Calculated properties

SnPb (F222); DFT (LDA); unit cell volume (40 atoms): 1149 Å³
galena (PbS) (Fm-3m); DFT-r2SCAN; cell volume V (8 atoms): 213.2 Å³; volume per atom: 26.65 Å³
Ga2Te3 (I41md); r2SCAN+rVV10; unit cell volume (20 atoms): 692.6 Å³; volume per atom: 34.63 Å³
C4H6Cl10Ge4 (P-1); HSE06+D3; cell volume V: 497.5 Å³; number of formula units Z: 1